First-principles data

SnPt2S2Se4 (space group C2/m) was studied in rVV10, where its volume of the conventional unit cell equals 405.4 Å³, its number of atoms in the cell equals 18 and its volume per atom equals 22.52 Å³.
CaMg2Sb2 (space group P-3m1) was studied in LDA, where its volume of the conventional unit cell equals 133.8 Å³ and its number of atoms in the cell equals 5.
Within r²SCAN, NiTi2Te4 (space group C2/m) is found to have a volume of the conventional unit cell (Z = 2) of 326.8 Å³ and a volume per atom of 23.34 Å³.
NaTl2Sb (space group P4/mmm) was studied in r²SCAN, where its volume of the conventional unit cell (Z = 1) equals 113.3 Å³.
Within r²SCAN, BaAlGaSe4 (space group Ama2) is found to have a volume of the conventional unit cell (Z = 4) of 820.9 Å³.
NbWSe2Te2 (space group P3m1) was studied in PBE+D3(BJ), where its volume of the conventional unit cell equals 134.8 Å³, its number of formula units Z equals 1 and its volume per atom equals 22.47 Å³.
Nb2MoIr3Co6 (space group Pmmm) was studied in r²SCAN (remark: doubtful), where its volume of the conventional unit cell (12 atoms) equals 154.2 Å³.
Within HISS, hcp Co (space group P6_3/mmc) (remark: doubtful: it relaxed to a cell whose proportions differ from the given one's by over 8%) is found to have a volume of the conventional unit cell of 24.50 Å³ and a number of atoms in the cell of 2.
InSn2I5 (space group Cmcm) was studied in r²SCAN, where its volume of the conventional unit cell (Z = 4) equals 1520 Å³ and its volume per atom equals 47.49 Å³.
Within GGA-PBEsol, AgI3 (space group R-3m) is found to have a volume of the conventional unit cell (hexagonal axes) of 451.7 Å³ and a number of formula units Z of 3.
Within PET-OMat-S (machine-learned potential), LaInWO6 (space group P312) is found to have a volume of the conventional unit cell of 132.9 Å³ and a number of atoms in the cell of 9.
Within LDA, ZnSiN2 (space group P-6m2) is found to have a volume of the conventional unit cell (4 atoms) of 43.85 Å³.
Ga3BN2P2 (space group P3m1) was studied in GGA-PBEsol, where its volume of the conventional unit cell equals 108.2 Å³ and its number of atoms in the cell equals 8.
ScAlCO (space group P6_3mc) was studied in MACE-MPA-0 (machine-learned potential), where its volume of the conventional unit cell equals 93.49 Å³, its number of formula units Z equals 2 and its volume per atom equals 11.69 Å³.
matlockite-type SrFCl (space group P4/nmm) was studied in PET-OMAD-S (machine-learned potential), where its volume of the conventional unit cell (Z = 2) equals 115.3 Å³.
Within r²SCAN, ScHf3Zr6 (space group C2/m) is found to have a volume of the conventional unit cell of 922.4 Å³ and a number of formula units Z of 4.
Co2PtCu (space group P4mm) was studied in GGA-PBEsol, where its volume of the conventional unit cell equals 47.76 Å³, its number of atoms in the cell equals 4 and its volume per atom equals 11.94 Å³.
orthorhombic Y2W3O12 (space group Pbcn) was studied in r2SCAN+rVV10, where its volume of the conventional unit cell (Z = 4) equals 1396 Å³.
Within r²SCAN, defect chalcopyrite ZnGa2Te4 (space group I-4) is found to have a volume of the conventional unit cell (Z = 2) of 430.9 Å³.
NbTi5C6 (space group P-3m1) was studied in r2SCAN+SOC, where its volume of the conventional unit cell equals 124.0 Å³ and its number of atoms in the cell equals 12.
NiZn5 (space group Amm2) was studied in GGA-PBEsol, where its volume of the conventional unit cell (Z = 2) equals 154.7 Å³.
Within r²SCAN, AlZr3N5 (space group C2/m) is found to have a volume of the conventional unit cell of 918.7 Å³ and a number of atoms in the cell of 72.
Within MS-PBEl, TaNb5Fe2 (space group I4/mmm) is found to have a volume of the conventional unit cell of 258.5 Å³ and a number of formula units Z of 2.
Cu3ZnO4 (space group Pmmm) was studied in GGA-PBEsol, where its volume of the conventional unit cell equals 74.14 Å³ and its number of atoms in the cell equals 8.
Within MACE-MPA-0 (machine-learned potential), CuAu-type NaBi is found to have a volume of the conventional unit cell of 58.77 Å³, a number of formula units Z of 1 and a volume per atom of 29.38 Å³.
Ti8Ru3Ag (space group P4/mmm) was studied in WC, where its volume of the conventional unit cell equals 185.2 Å³ and its number of atoms in the cell equals 12.
Within GGA-PBEsol, Cd6SSe5 (space group P3m1) is found to have a volume of the conventional unit cell (Z = 1) of 330.5 Å³ and a volume per atom of 27.54 Å³.
Fe2Co2Al (space group R-3m) was studied in r²SCAN, where its volume of the conventional unit cell (hexagonal axes) equals 344.1 Å³ and its number of formula units Z equals 6.
Within PBE+D3(BJ), Hf2P3I3 (space group Pm) is found to have a volume of the conventional unit cell (8 atoms) of 199.8 Å³.
Within GGA-PBE, ZrBi (space group Cmcm) is found to have a volume of the conventional unit cell of 613.0 Å³ and a number of atoms in the cell of 24.
Within r²SCAN, NbSiC2 (space group P6_3mc) is found to have a volume of the conventional unit cell of 98.56 Å³, a number of formula units Z of 2 and a volume per atom of 12.32 Å³.
Within LDA, TiS2 (space group P4_2/nmc) is found to have a volume of the conventional unit cell (Z = 2) of 102.7 Å³.